{"compound": "bixbyite-type Fe2O3", "method": "PBEsol+DMFT at 600 K", "proportion of states on the magnetic ions at that gap's poorer edge [%]": 40}